r2SCAN gives the (101) surface of TbOsB2 (Pnma) a surface energy of 1.90 J m-2. r²SCAN+rVV10 gives amorphous Si0.64Al0.36O1.82 (remark: a learned potential made the glass) a mass per unit volume of 2.393 g/cm^3, a Young's modulus (Y) of 79.602 GPa, a cation coordination number (mean) of 4.047, an average nearest-neighbor bond length of 1.673 Å and an E_form of -3.000 eV per atom.